DFT results

When CuGa2PN4 (I-4, no. 82) is calculated with r2SCAN, the total spin moment is 0.00 μB per formula unit.
When NaMoSi2O6 (C2/c, no. 15) is calculated with r2SCAN, the total spin moment is 0.00 μB per formula unit.
When ZnSb2 (I4_1/amd, no. 141) is calculated with r2SCAN+rVV10, the total spin moment is 0.00 μB per formula unit.
When Mo4NiPt3 (Pmmn, no. 59) is calculated with r2SCAN (remark: the magnetic order is undecided), the total spin moment is 0.00 μB per formula unit.
We ran r2SCAN+rVV10 on FeTi2Si2 (P4/mbm, no. 127) (remark: other calculations of this phase find no net moment) and found that its total spin moment is 1.90 μB per formula unit.
When Ba2ZnN2 (I4/mmm, no. 139) is calculated with r2SCANh, the total spin moment is 0.00 μB per formula unit.
When FeBi2 (I4/mcm, no. 140) is calculated with WC (remark: other calculations of this phase find no net moment), the total spin moment is 2.41 μB per formula unit.
We ran r2SCAN+rVV10 on K2SbAsF10 (P1, no. 1) and found that its total spin moment is 0.00 μB per formula unit.
We ran r2SCAN on SrAgNbO4 (Cmc2_1, no. 36) and found that its total spin moment is 0.00 μB per formula unit.
We ran r2SCAN+U on Zn2CrO4 (I-42d, no. 122) and found that its total spin moment is 0.00 μB per formula unit.
When La15TcO15Se4S8F (Pm) is calculated with r2SCAN (remark: the magnetic order is undecided), the total spin moment is 5.00 μB per formula unit.
When Li16Mn7NbTe8O48 (P1, no. 1) is calculated with r2SCAN+U, the total spin moment is 22.00 μB per formula unit.
When VMnIrNi (Pmmm, no. 47) is calculated with optB88-vdW (remark: doubtful), the total spin moment is 1.69 μB per formula unit.
We ran r2SCAN+U on CaCrP2O7 (P21/c) (remark: the magnetic order is undecided) and found that its total spin moment is 0.00 μB per formula unit.
When Sr2ZrIrO6 (C2/m, no. 12) is calculated with PBEsol (remark: another spin order may be lower), the total spin moment is 0.64 μB per formula unit.
When LiAu14Zn10In3 (R3, no. 146) is calculated with r2SCAN, the total spin moment is 0.00 μB per formula unit.
We ran revPBE+D3 on half-Heusler MnPtSn and found that its total spin moment is 3.59 μB per formula unit.
When Hf3Al2 (P42/mnm) is calculated with r2SCAN, the total spin moment is 0.00 μB per formula unit.
We ran r2SCAN on CoNbO4 (C2/m, no. 12) and found that its total spin moment is 0.00 μB per formula unit.
We ran r2SCAN on BaIrGe3 (I4mm, no. 107) and found that its total spin moment is 0.00 μB per formula unit.
When TaTiVZrS8 (P2/m) is calculated with rev-vdW-DF2 (remark: another spin order may be lower), the total spin moment is 1.54 μB per formula unit.
When KLu2F7 (Cmmm, no. 65) is calculated with r2SCAN, the total spin moment is 0.00 μB per formula unit.
When Cu3NiO5 (P-1, no. 2) is calculated with r2SCAN+U, the total spin moment is 1.00 μB per formula unit.
We ran r2SCAN+rVV10 on KMnBi (P4/nmm, no. 129) and found that its total spin moment is 0.00 μB per formula unit.
We ran LDA on Co5Si (P4/mmm, no. 123) and found that its total spin moment is 5.89 μB per formula unit.
We ran r2SCAN on TaPtCoZn (F-43m) (remark: not the ground state) and found that its total spin moment is 1.98 μB per formula unit.
We ran r2SCAN on FeNi2 (I41/amd) and found that its total spin moment is 4.45 μB per formula unit.
When MgNbCo2 (Fm-3m, no. 225) is calculated with LDA (remark: other calculations of this phase find no net moment), the total spin moment is 0.73 μB per formula unit.
We ran r2SCAN+rVV10 on Mg11HgAs8 (Cc, no. 9) and found that its total spin moment is 0.00 μB per formula unit.
We ran r2SCAN on Mn3Co3B2 (Amm2, no. 38) and found that its total spin moment is 13.82 μB per formula unit.
We ran WC on Mg2MnGaN4 (Pmn2_1, no. 31) and found that its total spin moment is 2.0 μB per formula unit.
We ran HSE06 on BaSrH2Cl2 (P4/nmm, no. 129) and found that its total spin moment is 0.00 μB per formula unit.